DFT results

1. Pb2MgS3 in P-3m1: DFT (PBEsol) S_298.15 232.56 J/(mol K)
2. AlB2-type NbB2 in P6/mmm: DFT (PBEsol) S_298.15 39.09 J/(mol K) [experiment: standard entropy 37.7 J/(mol K) (298 K)]
3. Be in P63/mmc, at 1.5 GPa: DFT (PBEsol) S_298.15 8.554 J/(mol K) [experiment: Be (P63/mmc) at ambient pressure: standard entropy 9.5 J/(mol K) (298.15 K)]
4. RuIr in No. 123: DFT (PBEsol) S_298.15 64.30 J/(mol K)
5. TlYS2 in No. 166: PET-OMAD-S (machine-learned potential) S_298.15 158.20 J/(mol K)
6. TiMo2 in No. 139: PET-OMAD-S (machine-learned potential) S_298.15 83.31 J/(mol K)
7. D022 NbPd3 in No. 139: PET-OMAD-S (machine-learned potential) S_298.15 136.72 J/(mol K)
8. hexagonal close-packed osmium (Os), under 3 GPa pressure: PET-OMAD-S (machine-learned potential) S_298.15 30.90 J/(mol K) [experiment: Os (P63/mmc) at ambient pressure: standard entropy 32.64 J/(mol K) (298 K)]
9. wurtzite ZnTe in P63mc, at 4.5 GPa: PET-OMAD-S (machine-learned potential) S_298.15 79.28 J/(mol K) [experiment: ZnTe (zincblende, F-43m) at ambient pressure: standard entropy 18.68 cal/(mol K) (298 K)]
10. SrCd2As2 in P-3m1: PET-OMAD-S (machine-learned potential) S_298.15 209.95 J/(mol K)
11. CaAlSiH in P3m1: PET-OMAD-S (machine-learned potential) S_298.15 84.20 J/(mol K)
12. delafossite cuprous aluminate (CuAlO2) in No. 166: DFT (PBEsol) S_298.15 65.28 J/(mol K) [experiment: standard entropy 16 cal/(mol K) (298 K)]